Pu(IO3)4 (P42/n) by r2SCAN+rVV10 -> E_hull 0.0 meV/atom, cohesive energy of the solid 3.48 eV per atom, crystal density 6.24 g/cm³, DFT+SOC formation energy -0.905 eV per atom
Ca2Pd6SiP (Pmmn) by r2SCAN -> ħω_p 3.07 eV, r.m.s. Fermi speed 4.30 ×10⁵ m/s, figure of merit ρ0λ 23.6 ×10⁻¹⁶ Ω m², minimum plasma energy ħω_p 2.62 eV, plasma frequency along the direction where it is highest 3.60 eV, ρλ product along the best axis 17.9 ×10⁻¹⁶ Ω m²